DFT results

Fr₂AgGaF₆ (Fm-3m), (111)-plane biaxial strain: -0.75% by r2SCAN meta-GGA (remark: without LO-TO splitting) → highest Γ-point phonon frequency 503 cm^-1